Computed values

Ni19Si12 in C2, No. 5 by r²SCAN → resistivity times mean free path along worst axis 20.9 ×10⁻¹⁶ Ω m²
InGa3P2Sb2 in P3m1, No. 156 by PET-OMat-S (machine-learned potential) → lowest optical phonon at the zone centre (negative if imaginary) 35.04 cm⁻¹
BaGe2P2 in P42mc, No. 105 by r²SCAN → refractive indices for light polarised (across c) 3.339, refractive indices for light polarised (along c) 3.202
Sr2TeBr2 in P-3m1, No. 164 by GGA-PBEsol (remark: doubtful: it relaxed to a cell whose proportions differ from the given one's by over 8%) → calculated smallest direct gap 3.132 eV
Ba3Sr4O7 in Immm, La on Ba's site, site 2a at 0 0 0 by HSE → transition level above valence band (+1/0) 3.86 eV, transition level below conduction band (+1/0) 0.00 eV
Cu2Te2O5Br2 in P-4, No. 81 by r²SCAN → hole mass (in the ab plane) 4.8 m_e, hole mass (along c) 2.2 m_e
Ruddlesden-Popper K3Zn2F7 by r²SCAN → electronic permittivity 2.16, ionic permittivity 5.30, refractive index 1.47, birefringence 0.007, reflectance below the gap 0.036, electronic polarisability 11.5 Å³ per formula unit
Cu2CdI4 in P-42m, No. 111 by r²SCAN+rVV10 → energy above hull 32 meV/atom, cohesive energy 2.58 eV/atom, density 5.49 g/cm³, formation energy with spin-orbit coupling -0.368 eV/atom